Within DFT-r2SCAN, monoclinic MoTi2 in C2/m is found to have a titanium 3d density of states at the Fermi energy per eV per titanium atom of 1.03 and a molybdenum 4d density of states at the Fermi energy per eV per molybdenum atom of 0.51.

Within DFT-r2SCAN, triclinic Au2Cu9Ni in P-1 is found to have a nickel 3d density of states at the Fermi energy per eV per nickel atom of 0.64, a copper 3d density of states at the Fermi energy per eV per copper atom of 0.089 and a gold 5d density of states at the Fermi energy per eV per gold atom of 0.070.

Within DFT-r2SCAN, orthorhombic Pu2UN4 in Pbam is found to have a uranium 6d density of states at the Fermi energy per eV per uranium atom of 0.031, a uranium 5f density of states at the Fermi energy per eV per uranium atom of 0.69, a plutonium 6d density of states at the Fermi energy per eV per plutonium atom of 0.092, a plutonium 5f density of states at the Fermi energy per eV per plutonium atom of 2.19 and a nitrogen 2p density of states at the Fermi energy per eV per nitrogen atom of 0.036.

tetragonal ZnFe4Zr5 in P4/mmm was studied in DFT-r2SCAN, where its zirconium 4d density of states at the Fermi energy per eV per zirconium atom equals 0.54, its iron 3d density of states at the Fermi energy per eV per iron atom equals 0.46 and its zinc 3d density of states at the Fermi energy per eV per zinc atom equals 0.020.

Within DFT-r2SCAN, orthorhombic Mg5Y2 in Ibam is found to have an yttrium 4d density of states at the Fermi energy per eV per yttrium atom of 1.80.

Within DFT-r2SCAN, tetragonal Zn2Ru2CaC in P4/mmm is found to have a calcium 3d density of states at the Fermi energy per eV per calcium atom of 0.26, a ruthenium 4d density of states at the Fermi energy per eV per ruthenium atom of 0.87, a zinc 3d density of states at the Fermi energy per eV per zinc atom of 0.013 and a carbon 2p density of states at the Fermi energy per eV per carbon atom of 0.13.

Within DFT-r2SCAN, Ba3Rh2O7 in I4/mmm is found to have a barium 5d density of states at the Fermi energy per eV per barium atom of 0.074, a rhodium 4d density of states at the Fermi energy per eV per rhodium atom of 1.50 and an oxygen 2p density of states at the Fermi energy per eV per oxygen atom of 0.33.

Within DFT-r2SCAN, Sr3Ga2SnSi in Imm2 is found to have a strontium 4d density of states at the Fermi energy per eV per strontium atom of 0.35, a gallium 4s density of states at the Fermi energy per eV per gallium atom of 0.044, a gallium 4p density of states at the Fermi energy per eV per gallium atom of 0.21, a tin 5s density of states at the Fermi energy per eV per tin atom of 0.003, a tin 5p density of states at the Fermi energy per eV per tin atom of 0.15 and a silicon 3p density of states at the Fermi energy per eV per silicon atom of 0.15.